{"formula": "trigonal AgPbBiSe3", "sg": "No. 156", "xc": "r2SCAN, of the electrons alone, at long wavelengths", "double refraction": 0.272, "index of refraction": 4.311}